First-principles data

Compound, Space group, Method, Bulk modulus B [GPa]
TiWNb2C4, #8, PBEsol, 292
SnCoMg, #129, r2SCAN, 67
barium pernitride, #60, r2SCAN, 53
BaSeF6, R-3m, r2SCAN, 56
Ni5GeO10B2, #62, r²SCAN+U, 193
CoFe3, #123, r2SCAN, 198
Na4GaVO4, R-3m, r2SCAN, 60
In3SiO6, R-3, r2SCAN, 166
AlScSr2S5, #36, r2SCAN, 52
Cu7In3, P-1, r2SCAN, 118
Ni2IrPt, P4/mmm, r2SCAN, 255
LaCu2Ga, R-3m, r2SCAN, 80
ordered Mg0.2Cd0.2Hg0.6S, #160, PET-MAD-S 1.6 (machine-learned potential), 56
Al6SrBa4, #187, r2SCAN, 29
Cu3AsSeS3, #8, r2SCAN, 78
K3SbO3, #198, r2SCAN, 23
LiRbSe, #129, PET-OMat-S (machine-learned potential), 21
V6C3N, #146, r2SCAN, 281
TmAgTe2, P-3m1, r²SCAN+rVV10, 57
Cs2KInBr2Cl2, P2/m, PET-OMAD-S (machine-learned potential), 16
Mg3Pd2In2, R-3m, r2SCAN, 76
Ba7Sr8TaO32, #1, r2SCAN, 67
AuPd2Sc3, #123, MACE-MPA-0 (machine-learned potential), 92
allochalcoselite (PbCu6O8Se2Cl5), -, r²SCAN+U, 33